First-principles data

Q: What does DFT (r2SCAN) give for Ca₃LaB₂₄ (Cmmm)?
A: The light transmittance τ_v of a 10 nm layer is 71 %, the hyperbolic bandwidth is 0.00 eV and the mean interband ε″ (800–2500 nm) is 1.4.

Task: estimate the DFT (r2SCAN) result for Ba₂SrAu₂ (P4/mbm).
Answer: light transmittance τ_v of a 10 nm layer 51 %, hyperbolic bandwidth 0.00 eV and mean interband ε″ (800–2500 nm) 35

Task: estimate the r2SCAN+rVV10 result for BaAg2AsSe4 (I222).
Answer: light transmittance τ_v of a 10 nm layer 49 %, hyperbolic bandwidth 0.00 eV and mean interband ε″ (800–2500 nm) 2.1

Q: What does DFT (r2SCAN) give for BaCaAu₂Al₂ (P3̄m1)?
A: The light transmittance τ_v of a 10 nm layer is 33 %, the hyperbolic bandwidth is 0.08 eV and the mean interband ε″ (800–2500 nm) is 22.